{"compound": "C8H4As2", "space_group": "P21/c", "system": "at 2 GPa", "method": "HSE06+D3", "V/N [A^3/atom]": 13}